{"formula": "TlSc3C", "sg": "Pm-3m", "xc": "r2SCAN meta-GGA", "remark": "metallic, and in good metals electrons carry most of the heat", "K/μ": 1.17, "vl [km/s]": 6.00, "transverse sound velocity [km/s]": 3.80, "average elastic wave velocity vm [km/s]": 4.18, "T_Debye [K]": 469, "minimum lattice thermal conductivity [W/mK]": 1.1}